formula & space group & theory & remark & result \\
\hline
Cs3PbCd2Cl9 & P-3m1 & r2SCAN+rVV10 & - & cell volume 458.4 Å³; number of formula units Z 1; volume per atom 30.56 Å³ \\
epsilon-TaN & P-62m & PET-OMat-S (machine-learned potential) & - & unit-cell volume 69.36 Å³; number of formula units Z 3 \\
Ga$_{4}$CuPd$_{3}$La$_{2}$ & P-4m2 & DFT-PBEsol & - & unit cell volume (10 atoms) 188.8 Å³ \\
Ag$_{12}$Te & P4/nmm & r2SCAN+rVV10 & - & volume of the conventional unit cell 480.2 Å³; number of atoms in the cell 26 \\
NiPtPd$_{2}$Si$_{4}$ & Pm & DFT-PBEsol & - & unit cell volume (8 atoms) 111.9 Å³ \\
TaLiO$_{2}$ & P6$_{3}$/mmc & LDA+U & - & unit cell volume 73.43 Å³; number of formula units Z 2 \\
Ga$_{3}$Al$_{2}$As$_{5}$ & R3m & DFT-PBE & - & cell volume V (hexagonal axes) 709.8 Å³; number of formula units Z 3; volume per atom 23.66 Å³ \\
Ag$_{2}$GeS$_{3}$ & Cmc2$_{1}$ & DFT-PBEsol & - & unit cell volume 517.9 Å³; number of atoms in the cell 24 \\
IrNiMg & P4$_{3}$22 & DFT-r2SCAN & - & unit cell volume 173.0 Å³; number of formula units Z 4 \\
Mn$_{2}$MoGeN & P4/mbm & DFT-r2SCAN & - & volume of the unit cell 124.5 Å³; number of atoms in the cell 10 \\
InTe & Pnnm & PET-MAD-S 1.6 (machine-learned potential) & doubtful: it relaxed to a cell whose proportions differ from the given one's by over 8% & volume of the unit cell 262.7 Å³; number of atoms in the cell 8 \\
Sc2InGa4AlAs8 & Pm & DFT-r2SCAN & - & unit cell volume 400.3 Å³; number of formula units Z 1 \\
ThOSe & P4/nmm & vdW-DF3-opt2 & - & conventional cell volume 113.9 Å³; number of formula units Z 2; volume per atom 18.99 Å³ \\
Ni$_{7}$PdPtCo$_{3}$ & Fmmm & DFT-PBEsol & - & unit cell volume 1079 Å³; number of atoms in the cell 96 \\
Rb2AgCl3 & Pnma & HSEsol & - & cell volume (Z = 4) 715.4 Å³; volume per atom 29.81 Å³ \\
GeSn$_{2}$S$_{4}$Se$_{2}$ & C2/m & HSE06+D3 & - & unit cell volume (Z = 2) 422.4 Å³ \\